Computed values

formula  space group  system  functional  density of states N(E) averaged over approximately EF ± 0.2 eV [states/eV per atom]
BaRhPt₂Ga₄ intermetallic  R-3m  (10-10) face, 4.9 Å slab  r²SCAN  0.426